Calculations on VFe in I4/mcm, no. 140 with PBEsol yield a total spin moment of 0.37 μB/formula unit.
Calculations on PtP4F12 in I-43m, no. 217 with r2SCAN+rVV10 yield a total spin moment of 0.00 μB/formula unit.
With HSEsol, we obtain for Cs3Au3Sb2 in R-3m, no. 166 a total spin moment of 0.00 μB/formula unit.
Calculations on MnRuIrSi in F-43m, no. 216 with r²SCAN yield a total spin moment of 0.00 μB/formula unit.
With PBEsol, we obtain for Gd2AlGaO6 in Cm, no. 8 (remark: another spin order may be lower) a total spin moment of 14.0 μB/formula unit.
With r²SCAN, we obtain for ScCoIr2B2 in Cmmm, no. 65 a total spin moment of 0.00 μB/formula unit.
Calculations on stannite-type copper magnesium tin sulfide with r2SCAN+rVV10 yield a total spin moment of 0.00 μB/formula unit.
With PBEsol, we obtain for tetrataenite (FeNi) a total spin moment of 3.16 μB/formula unit.